DFT results

At the DFT (PBEsol) level, tetragonal potassium hexachlorostannate(IV) shows a unit cell volume of 494.5 Å³ and a number of atoms in the cell of 18.

According to DFT-LDA, half-Heusler YNiSb has a unit cell volume (12 atoms) of 240.4 Å³.